{"compound": "W₁₁Al₄ (1̄11) surface", "space_group": "No. 2", "method": "r2SCAN", "work function [eV]": 4.40}
{"compound": "CaZn(CO3)2", "space_group": "R-3", "system": "interstitial Ca", "method": "DD-RSH-CAM", "remark": "further charges may be stable", "donor level (0/1+) above E_v [eV]": 6.29, "donor level (0/1+) below E_c [eV]": 2.68}
{"compound": "beta-PbTeO₃ (100) surface", "system": "O termination above O and Pb₂Te₂, from the bulk band edges", "method": "HSE06", "surface IP [eV]": 6.26}
{"compound": "MgZrCu", "space_group": "No. 189", "method": "r2SCAN", "mean Mg Bader volume [Å3]": 6.2, "mean Zr Bader volume [Å3]": 19.2, "mean Cu Bader volume [Å3]": 29.0}
{"compound": "Mg₅Pt₃", "space_group": "No. 140", "method": "r2SCAN", "width of the hyperbolic frequency range [eV]": 0.00, "interband ε_2 averaged over 800–2500 nm": 42}
{"compound": "monazite-type LaAsO₄", "method": "r2SCAN", "G [GPa]": 47, "modulus of elasticity in tension [GPa]": 123}
{"compound": "CaNi₂Sn₂", "space_group": "No. 12", "method": "r2SCAN", "λ_dip (reflectance) [nm]": 480, "reflectivity at the dip [%]": 37}
{"compound": "Li6TeO6", "space_group": "R-3", "method": "r2SCAN", "energy above hull (E_hull) [meV atom⁻¹]": 0.0, "atomization energy per atom [eV atom⁻¹]": 4.17, "density [g/cc]": 3.53, "formation energy with SOC [eV atom⁻¹]": -1.956}
{"compound": "BaAg₂GaSn", "space_group": "No. 44", "method": "r2SCAN", "bulk modulus B [GPa]": 53}
{"compound": "BiSbTe₃", "space_group": "No. 10", "method": "HSE06", "calculated E_gap [eV]": 0.64}
{"compound": "La6MgCo2", "space_group": "Immm", "method": "r2SCAN", "5d orbital population per La atom (occupied states)": 2.4, "centroid of the occupied La 5d PDOS (E_F = 0) [eV]": -1.33, "4f orbital population per La atom (occupied states)": 0.2, "centroid of the occupied La 4f PDOS (E_F = 0) [eV]": -1.22, "3d orbital population per Co atom (occupied states)": 7.9, "centroid of the occupied Co 3d PDOS (E_F = 0) [eV]": -1.63}
{"compound": "SrPF", "space_group": "No. 63", "method": "r2SCAN", "smallest phosphorus–phosphorus separation d_min [angstrom]": 2.26, "minimum Sr–F interatomic distance [angstrom]": 2.48}
{"compound": "PbB₂SO₂F₂", "space_group": "No. 8", "method": "rVV10", "remark": "doubtful", "orientationally averaged effective hole mass (harmonic average) [mₑ]": 1.014}
{"compound": "Yb₅Ru₂O₁₂", "space_group": "No. 12", "method": "r2SCAN", "volume [Å3/atom]": 12.6}
{"compound": "BiTa₇O₁₉", "space_group": "No. 182", "method": "r²SCAN shifted to the HSE06 gap", "ordinary-ray index of refraction at a wavelength of 589 nm": 2.29, "RI at 589 nm (along c)": 2.34}
{"compound": "FeIn₂AlO₆", "space_group": "No. 146", "method": "r²SCAN+U and HSE06", "low-frequency dielectric constant": 14.8}